Computed values

crystal & symmetry & functional & electron effective mass m* (in-plane) [m₀] & electron DOS effective mass [m₀] & electron effective density of states (Nc) at 300 K [cm⁻³] & energy distance from the lowest conduction band to the next [eV] & effective mass of a hole (m*$_{h}$) [m₀] & hole eff. mass (in-plane) [m₀] \\
\hline
CuAsO$_{4}$ & C2/m & r²SCAN+rVV10 & 2.5 & 5.9 & 3.6e+20 & 4.45 & 3.1 & 2.8 \\
HfSiTe$_{4}$ & Cmc2$_{1}$ & r²SCAN+rVV10 & 0.41 & 0.87 & 2.1e+19 & 0.00 & 0.55 & 0.55 \\
BePH$_{3}$ & C2 & r²SCAN+rVV10 & 0.70 & 1.3 & 3.9e+19 & 0.88 & 0.74 & 0.50 \\
CuNBr & P2$_{1}$/c & r²SCAN+rVV10 & 0.73 & 1.4 & 4e+19 & 0.40 & 3.2 & 2.1 \\
Ge(SO$_{4}$)$_{2}$·2H$_{2}$O & P2$_{1}$/c & r²SCAN+rVV10 & 0.86 & 0.85 & 2e+19 & 0.77 & 7.5 & 5.8 \\